Simulation summary

AuAg2 (P-3m1, no. 164) / r2SCAN meta-GGA / bulk modulus B_0: 120 GPa
PdYbH3 (Pm-3m, no. 221) / r2SCAN meta-GGA / bulk modulus B_0: 107 GPa
SnN2H6F4 (P2_1/c, no. 14) / r2SCAN+rVV10 / bulk modulus B_0: 27 GPa
WMnPd6 (P4/mmm) / r2SCAN meta-GGA / bulk modulus B_0: 194 GPa
Al2GaB2N5 (Imm2, no. 44) / PET-MAD-S 1.6 (machine-learned potential) / bulk modulus B_0: 253 GPa
CdPdGd4 (F-43m, no. 216) / r2SCAN meta-GGA / bulk modulus B_0: 55 GPa
FeMn (P4/mmm, no. 123) / r2SCAN meta-GGA / bulk modulus B_0: 123 GPa
ZnSbAs (P3m1, no. 156) / rev-vdW-DF2 / bulk modulus B_0: 52 GPa
Zr2CuAs4 (P-4m2) / DFT-LDA / bulk modulus B_0: 126 GPa
PtMgF6 (C2/m, no. 12) / r2SCAN+rVV10 / bulk modulus B_0: 51 GPa
Rh5B4 (P6_3/mmc, no. 194) / r2SCAN meta-GGA / bulk modulus B_0: 269 GPa
NiRh2YB (P4/mmm, no. 123) / DFT (PBEsol) / bulk modulus B_0: 191 GPa
CaSrSiO4 (P2_1/m, no. 11) / r2SCAN meta-GGA / bulk modulus B_0: 75 GPa
WCu3O6 (Pa-3, no. 205) / r2SCAN+U / bulk modulus B_0: 134 GPa
Ca2CN2F2 (P-3m1, no. 164) / r2SCAN meta-GGA / bulk modulus B_0: 81 GPa
PdTi3N (I4/mcm, no. 140) / r2SCAN meta-GGA / bulk modulus B_0: 195 GPa
In2Pt3PdTe6 (P-3m1, no. 164) / r2SCAN+rVV10 / bulk modulus B_0: 60 GPa
Sn2BaAs2 (R-3m, no. 166) / r2SCAN+rVV10 / bulk modulus B_0: 45 GPa
Mo6MgTe6 (C2/m, no. 12) / r2SCAN+rVV10 / bulk modulus B_0: 38 GPa
Y4SiS3 (Pm-3m) / r2SCAN meta-GGA / bulk modulus B_0: 89 GPa
SnBeAg2Te4 (I-4, no. 82) / r2SCAN+rVV10 / bulk modulus B_0: 49 GPa
ZnMnV (I4mm, no. 107) / DFT (PBEsol) / bulk modulus B_0: 184 GPa
Tutton salt Cs2Ni(SO4)2·6H2O / r2SCAN+U / bulk modulus B_0: 28 GPa
Al4CuPd5 (P4/mmm, no. 123) / r2SCAN meta-GGA / bulk modulus B_0: 172 GPa